Calculations on strontium yttrium ruthenate (space group R3̄) with GGA-PBE yield a cell volume V (hexagonal axes) of 420.6 Å³, a number of formula units Z of 3 and a volume per atom of 14.02 Å³.
Calculations on Mg2ScCu (space group I4/mmm) with PET-OMat-S (machine-learned potential) yield a unit cell volume of 314.6 Å³ and a number of atoms in the cell of 16.
Calculations on FrAlF₄·2H₂O (space group C2/c) with r²SCAN yield a unit-cell volume (Z = 4) of 581.3 Å³ and a volume per atom of 12.11 Å³.
With r²SCAN, we obtain for Cr2GeO5 (space group C2/c) a unit cell volume (32 atoms) of 313.6 Å³ and a volume per atom of 9.800 Å³.
With LDA, we obtain for MgHg4SeTe4 (space group Imm2) a unit cell volume of 628.7 Å³ and a number of formula units Z of 2.
With MACE-MPA-0 (machine-learned potential), we obtain for RhCaO₂S (space group P4/mmm) a unit-cell volume of 78.60 Å³ and a number of atoms in the cell of 5.
With r²SCAN, we obtain for cubic zinc sulfide a unit cell volume (8 atoms) of 156.8 Å³ and a volume per atom of 19.60 Å³.
With LDA, we obtain for GaIn₃S₄ (space group I4̄2m) a volume of the unit cell (16 atoms) of 359.8 Å³.